DFT-PBEsol gives Zr5N6 (C2/m) an ωln of 34.6 meV, an intrinsic London penetration depth of 55 nm, a clean-limit coherence length of 70 nm, a Fermi-surface variation of the superconducting energy gap Δ of 23 % and an electron–phonon coupling constant times mean square phonon energy of 1209 meV². DFT-r2SCAN predicts that MgNbB4 (#191) (spin-orbit: if heavy) has an ωln of 38.6 meV, a clean-limit London penetration depth (r2SCAN, with any spin-orbit correction) of 46 nm, a coherence length ξ of the defect-free superconductor from r2SCAN, with any correction for spin-orbit interaction of 69 nm, a superconducting gap variation across the Fermi surface (r2SCAN, SOC-corrected where applicable) of 152 % and a r2SCAN λ⟨ω²⟩ with spin-orbit correction where applied of 1820 meV².